DFT results

Crystal  Space group  Functional  Refractive index along the a axis at 589 nm  Refractive index at 589 nm for light polarized along b  RI at 589 nm (along c)
Ga2SnGeS6  Fdd2, No. 43  r2SCAN+rVV10 shifted to the HSE06 gap  2.65  2.73  2.61